Simulation summary

MgBeTe2 in I-42d by r2SCAN+rVV10 -> magnetic moment 0.00 μB/formula unit
Y₂ThH₉ in Immm by r2SCAN -> magnetic moment 0.00 μB/formula unit
Mg₁₆TcSb₇N₂₄ in Pm by HSEsol -> magnetic moment 0.00 μB/formula unit
Cd2ZnTe2Se in Imm2 by HSE06 -> total magnetic moment 0.00 μB/formula unit
SrCrSi3O9 in Cc by r2SCAN (remark: another spin order may be lower) -> magnetic moment per formula unit 2.00 μB
Sr₃MgCoO₆ in C2/c by r2SCAN+U -> total magnetic moment 1.00 μB per formula unit
Na₆CuF₈ in P6̄m2 by r2SCAN -> net moment 0.00 μB per formula unit
NaAlSe2 in I4/mcm by r2SCAN -> net magnetic moment 0.00 μB/formula unit
LiScCoSb in F4̄3m by r2SCAN -> total spin moment 0.00 μB/formula unit
LiMoF4 in P-1 by r2SCAN -> net moment 0.00 μB per formula unit
YFeCoGe₂ in I4̄m2 by r2SCAN -> net magnetic moment 0.00 μB/formula unit
Rb₂CoF₄ in I4/mmm by r2SCAN -> total magnetic moment 0.00 μB/formula unit
MgCr3HfN5 in P21/m by r2SCAN -> total spin moment per formula unit 0.00 μB
BaIrCd2 in Cmcm by r2SCAN -> net magnetic moment per formula unit 0.00 μB
Hf₄TlGaPbN₂ in P3m1 by r2SCAN -> net moment 0.00 μB per formula unit
La₃FeGa₅ in P6̄2m by r2SCAN -> total spin moment 0.00 μB per formula unit